Computed values

formula; space group; system; functional; remark; result
BaVN₂; Cmce; valence-band holes; r2SCAN + SOC; The undoped crystal's own electrons and holes change the coefficient by 10 μV/K or more up to 10¹⁸ per cm³ at 300 K, up to 10²⁰ at 600 K and up to 10²¹ at 900 K, and the second set's often at heavier doping and lower temperature too. Those values, of which some even have their sign reversed, hang on the gap, and on giving electrons and holes the same relaxation time. r2SCAN usually makes a gap too narrow; "Seebeck coefficient at 900 K (doping 1e+18 per cm³) -113 μV/K; Seebeck coefficient at 900 K (doping 1e+19 per cm³) -106 μV/K; Seebeck coefficient at 900 K (doping 1e+20 per cm³) -32 μV/K; Seebeck coefficient at 900 K (doping 1e+21 per cm³) 148 μV/K"
ZnSnF₆; R3̄; electron transport; r2SCAN + SOC; -; "Seebeck coefficient at 900 K (doping 1e+18 per cm³) -558 μV/K; Seebeck coefficient at 900 K (doping 1e+19 per cm³) -361 μV/K; Seebeck coefficient at 900 K (doping 1e+20 per cm³) -176 μV/K"
Rb₂Li₁₄Pb₃O₁₄; Immm; electron transport; r2SCAN + SOC; -; "Seebeck coefficient at 900 K (doping 1e+18 per cm³) -574 μV/K; Seebeck coefficient at 900 K (doping 1e+19 per cm³) -377 μV/K; Seebeck coefficient at 900 K (doping 1e+20 per cm³) -191 μV/K; Seebeck coefficient at 900 K (doping 1e+21 per cm³) -54 μV/K"
La₃Ta₂N₅Se₂; I4/mmm; valence-band holes; r2SCAN + SOC; The undoped crystal's own electrons and holes change the coefficient by 10 μV/K or more up to 10¹⁹ per cm³ at 600 K and up to 10²⁰ at 900 K, and the second set's often at heavier doping and lower temperature too. Those values, of which some even have their sign reversed, hang on the gap, and on giving electrons and holes the same relaxation time. r2SCAN usually makes a gap too narrow. HSE06 gives these bands a gap of 0.72 eV; "Seebeck coefficient at 900 K (doping 1e+18 per cm³) -82 μV/K; Seebeck coefficient at 900 K (doping 1e+19 per cm³) 69 μV/K; Seebeck coefficient at 900 K (doping 1e+20 per cm³) 231 μV/K; Seebeck coefficient at 900 K (doping 1e+21 per cm³) 123 μV/K"
BaZnSbF; P4/nmm; electron transport; r2SCAN + SOC; The undoped crystal's own electrons and holes change the coefficient by 10 μV/K or more up to 10²⁰ per cm³ at 300 K, up to 10²⁰ at 600 K and up to 10²⁰ at 900 K, and the second set's often at heavier doping and lower temperature too. Those values, of which some even have their sign reversed, hang on the overlap, and on giving electrons and holes the same relaxation time. r2SCAN can close a real gap; "Seebeck coefficient at 900 K (doping 1e+18 per cm³) 4 μV/K; Seebeck coefficient at 900 K (doping 1e+19 per cm³) 2 μV/K; Seebeck coefficient at 900 K (doping 1e+20 per cm³) -11 μV/K"
Rb₂S₂; P6̄2m; electron transport; HSE06 + SOC; -; "Seebeck coefficient at 900 K (doping 1e+18 per cm³) -620 μV/K; Seebeck coefficient at 900 K (doping 1e+19 per cm³) -423 μV/K; Seebeck coefficient at 900 K (doping 1e+20 per cm³) -237 μV/K; Seebeck coefficient at 900 K (doping 1e+21 per cm³) -110 μV/K"
Sr₂CaV₂O₈; R3̄m; electron transport; r2SCAN + SOC; -; "Seebeck coefficient at 900 K (doping 1e+18 per cm³) -808 μV/K; Seebeck coefficient at 900 K (doping 1e+19 per cm³) -610 μV/K; Seebeck coefficient at 900 K (doping 1e+20 per cm³) -412 μV/K; Seebeck coefficient at 900 K (doping 1e+21 per cm³) -215 μV/K"
beta-CaAlF₅; -; valence-band holes; r2SCAN + SOC; The holes are so heavy that they may hop rather than move in bands, which the calculation assumes; "Seebeck coefficient at 900 K (doping 1e+18 per cm³) 861 μV/K; Seebeck coefficient at 900 K (doping 1e+19 per cm³) 663 μV/K; Seebeck coefficient at 900 K (doping 1e+20 per cm³) 464 μV/K; Seebeck coefficient at 900 K (doping 1e+21 per cm³) 264 μV/K"
Ti(CO3)2; P21/c; electrons; r2SCAN + SOC; -; "Seebeck coefficient at 900 K (doping 1e+18 per cm³) -652 μV/K; Seebeck coefficient at 900 K (doping 1e+19 per cm³) -455 μV/K; Seebeck coefficient at 900 K (doping 1e+20 per cm³) -262 μV/K; Seebeck coefficient at 900 K (doping 1e+21 per cm³) -107 μV/K"
tetragonal K₂SnCl₆; P4/mnc; electron transport; r2SCAN + SOC; -; "Seebeck coefficient at 900 K (doping 1e+18 per cm³) -577 μV/K; Seebeck coefficient at 900 K (doping 1e+19 per cm³) -380 μV/K; Seebeck coefficient at 900 K (doping 1e+20 per cm³) -193 μV/K"
YAgCr₂O₈; I4̄; valence-band holes; r2SCAN + SOC; "The undoped crystal's own electrons and holes change the coefficient by 10 μV/K or more up to 10¹⁸ per cm³ at 900 K, and the second set's often at heavier doping and lower temperature too. Those values hang on the gap, and on giving electrons and holes the same relaxation time. r2SCAN usually makes a gap too narrow. HSE06 gives these bands a gap of 2.37 eV; The holes are so heavy that they may hop rather than move in bands, which the calculation assumes"; "Seebeck coefficient at 900 K (doping 1e+18 per cm³) 364 μV/K; Seebeck coefficient at 900 K (doping 1e+19 per cm³) 644 μV/K; Seebeck coefficient at 900 K (doping 1e+20 per cm³) 452 μV/K; Seebeck coefficient at 900 K (doping 1e+21 per cm³) 254 μV/K"
zinc-blende Ge₀.₅Si₀.₅; -; valence-band holes; r2SCAN + SOC; The undoped crystal's own electrons and holes change the coefficient by 10 μV/K or more up to 10¹⁹ per cm³ at 900 K, and the second set's often at heavier doping and lower temperature too. Those values hang on the gap, and on giving electrons and holes the same relaxation time. r2SCAN usually makes a gap too narrow. HSE06 gives these bands a gap of 1.04 eV; "Seebeck coefficient at 900 K (doping 1e+18 per cm³) 197 μV/K; Seebeck coefficient at 900 K (doping 1e+19 per cm³) 404 μV/K; Seebeck coefficient at 900 K (doping 1e+20 per cm³) 234 μV/K; Seebeck coefficient at 900 K (doping 1e+21 per cm³) 88 μV/K"